Simulation summary

[r²SCAN] GdCo2B2C [I4/mmm]: C_abs/V of a small sphere in water (400–700 nm) = 16 μm²/μm³, C_abs/V of a small sphere in water (700–1350 nm) = 4.7 μm²/μm³
[r²SCAN+rVV10 with HSE06 band edges] P-6m2 WC (11-20) on P42/mbc SeO2 (100) (remark: this method failed a lab check: a barrier's change between two metals on one substrate): Ec − EF at the interface = 2.24 eV, EF − Ev at the interface = 2.78 eV
[GGA-PBEsol] Hf4PdCu [Cmmm]: computed band gap = 0.0 eV
[r²SCAN] RhPt3Ga2 [Pmc21]: average net Bader charge per Rh atom = -0.20 e, average net Bader charge per Pt atom = -0.53 e, average net Bader charge per Ga atom = 0.89 e
[HSE06+SOC] NASICON-type AgTi2(PO4)3, hole carriers: thermopower S with 1e+18 carriers/cm³ at 600 K = 770 uV/K, thermopower S with 1e+19 carriers/cm³ at 600 K = 572 uV/K, thermopower S with 1e+20 carriers/cm³ at 600 K = 374 uV/K, thermopower S with 1e+21 carriers/cm³ at 600 K = 184 uV/K
[HSE] KNa2TaO4 [I-42m]: computed band gap = 5.7 eV
[r²SCAN] PdAu4In2(110) surface [Cmmm], terminated by Au over AuIn and, on the other side, terminated by AuIn over PdAu: mean surface energy γ = 0.90 J m-2, average tensile surface stress (τ11 + τ22)/2 = 1.0 N/m
[r²SCAN] Cs2RbIrO4 [I-4m2]: E(VB) − E(VB−1) in the spin channel of the valence-band maximum = 0.01 eV
[HSE06+SOC] K2ZnSi2O6 [C2221], holes (remark: The holes are so heavy that they may hop rather than move in bands, which the calculation assumes): thermopower S with 1e+18 carriers/cm³ at 600 K = 818 uV/K, thermopower S with 1e+19 carriers/cm³ at 600 K = 620 uV/K, thermopower S with 1e+20 carriers/cm³ at 600 K = 422 uV/K, thermopower S with 1e+21 carriers/cm³ at 600 K = 226 uV/K
[r²SCAN+U+rVV10] W6PCl17 [C2]: formation energy relative to the convex hull = 137 meV per atom, density = 5.10 g/cm³
[r²SCAN+rVV10 with HSE06 band edges] F-43m TiNiSn(110) on Fd-3m Ge(110): VBO (TiNiSn relative to Ge) = -0.146 eV, CBO (TiNiSn relative to Ge) = -0.222 eV
[r²SCAN] double perovskite La2ZnPtO6: me* (DOS) = 2.1 mₑ, effective density of states in the conduction band at 300 K = 7.4e+19 cm^-3, CB1–CB2 separation = 0.00 eV, mh* = 2.2 mₑ, density of states effective mass of holes = 3.5 mₑ, Nv at 300 K = 1.6e+20 cm^-3